Computed values

At the r²SCAN with spin–orbit coupling level, PTeSe3 (P21/c) shows a spin splitting of the valence band of 0.00 meV, a spin-splitting parameter α of the valence band of 0.00 eV Å, a conduction-band spin splitting of 0.00 meV and a conduction-band spin-splitting constant α of 0.00 eV Å.
At the r²SCAN with spin–orbit coupling level, C13H12BrN3O4 (Cc, #9) shows a spin splitting of the valence band of 19 meV and a conduction-band spin splitting of 0.00 meV.
At the r²SCAN with spin–orbit coupling level, TaO2At (Cmcm, #63) shows a spin splitting of the valence band of 0.00 meV, a spin-splitting parameter α of the valence band of 0.00 eV Å, a conduction-band spin splitting of 0.00 meV and a conduction-band spin-splitting constant α of 0.00 eV Å.
According to r²SCAN with spin–orbit coupling, potassium tellurate (Fddd, #70) has a spin splitting of the valence band of 0.00 meV, a spin-splitting parameter α of the valence band of 0.00 eV Å, a conduction-band spin splitting of 0.00 meV and a conduction-band spin-splitting constant α of 0.00 eV Å.
At the r²SCAN with spin–orbit coupling level, In2P2S6 (Pc, #7) shows a spin splitting of the valence band of 4 meV, a spin-splitting parameter α of the valence band of 0.05 eV Å and a conduction-band spin splitting of 1 meV.
According to r²SCAN with spin–orbit coupling, C12H21NO4 (P1, #1) has a spin splitting of the valence band of 0.00 meV and a conduction-band spin splitting of 0.00 meV.
At the r²SCAN with spin–orbit coupling level, BiGaO3 (R3c, #161) shows a spin splitting of the valence band of 19 meV, a conduction-band spin splitting of 89 meV and a conduction-band spin-splitting constant α of 0.63 eV Å.
At the r²SCAN with spin–orbit coupling level, CsMgInCl6 (P312, #149) shows a spin splitting of the valence band of 6 meV and a conduction-band spin splitting of 0.00 meV.
At the r²SCAN with spin–orbit coupling level, Lu5Y3O12 (I212121) shows a spin splitting of the valence band of 11 meV, a spin-splitting parameter α of the valence band of 0.11 eV Å and a conduction-band spin splitting of 0.00 meV.
According to r²SCAN with spin–orbit coupling, BaWO3(SeO3) (P21/c, #14) has a spin splitting of the valence band of 0.00 meV, a spin-splitting parameter α of the valence band of 0.00 eV Å, a conduction-band spin splitting of 0.00 meV and a conduction-band spin-splitting constant α of 0.00 eV Å.
At the r²SCAN with spin–orbit coupling level, BaTeF6 (P21/c, #14) shows a spin splitting of the valence band of 0.00 meV, a spin-splitting parameter α of the valence band of 0.00 eV Å, a conduction-band spin splitting of 0.00 meV and a conduction-band spin-splitting constant α of 0.00 eV Å.
At the r²SCAN with spin–orbit coupling level, SrCuScTeS2 (Cmcm, #63) shows a spin splitting of the valence band of 0.00 meV, a spin-splitting parameter α of the valence band of 0.00 eV Å, a conduction-band spin splitting of 0.00 meV and a conduction-band spin-splitting constant α of 0.00 eV Å.
At the r²SCAN with spin–orbit coupling level, K2Na3AuO4 (C2/m, #12) shows a spin splitting of the valence band of 0.00 meV, a spin-splitting parameter α of the valence band of 0.00 eV Å, a conduction-band spin splitting of 0.00 meV and a conduction-band spin-splitting constant α of 0.00 eV Å.
At the r²SCAN with spin–orbit coupling level, RbCdIrCl6 (P312) shows a spin splitting of the valence band of 72 meV and a conduction-band spin splitting of 4 meV.
According to r²SCAN with spin–orbit coupling, Cs3RbZn2Sn2 (Pm, #6) has a spin splitting of the valence band of 0.00 meV, a spin-splitting parameter α of the valence band of 0.07 eV Å, a conduction-band spin splitting of 6 meV and a conduction-band spin-splitting constant α of 0.12 eV Å.
At the r²SCAN with spin–orbit coupling level, SrBiO(BO3) (P21/c, #14) shows a spin splitting of the valence band of 0.00 meV, a spin-splitting parameter α of the valence band of 0.00 eV Å, a conduction-band spin splitting of 0.00 meV and a conduction-band spin-splitting constant α of 0.00 eV Å.